With GGA-PBE, we obtain for CrMnO4 (Cmmm) a cell volume V of 114.3 Å³ and a number of formula units Z of 2.